According to r²SCAN+U, quasi-harmonic to first order, at constant pressure, with the electrons' part, if any, triclinic Al2MnBeO6 in P-1 has a C_p(300 K) from r2SCAN+U of 158 J/(mol K).

Experimentally, MgCr2O4 (Fd-3m) has a heat capacity of 126.8 J/(mol K) (298 K). At the r²SCAN+U, quasi-harmonic to first order, at constant pressure, with the electrons' part, if any level, cubic magnesium chromite (MgCr2O4) in Fd-3m shows a C_p(300 K) from r2SCAN+U of 124.6 J/(mol K).

According to r²SCAN+U, quasi-harmonic to first order, at constant pressure, with the electrons' part, if any, cubic MnPbCs2F6 in Fm-3m has a C_p(300 K) from r2SCAN+U of 239 J/(mol K).

Experimentally, Fe(OH)3 (phase not stated) has a heat capacity of 101.7 J/(mol K) (298 K). According to r²SCAN+U+rVV10, quasi-harmonic to first order, at constant pressure, Fe(OH)3 in Cc has a C_p(300 K) from r2SCAN+U of 95.9 J/(mol K).

At the r²SCAN+U+rVV10, quasi-harmonic to first order, at constant pressure level, tetragonal MnNiRb2Cl6 in P4/mmm shows a C_p(300 K) from r2SCAN+U of 247 J/(mol K).

According to r²SCAN+U, quasi-harmonic to first order, at constant pressure, rhombohedral AlCrB2O6 in R-3 has a C_p(300 K) from r2SCAN+U of 144 J/(mol K).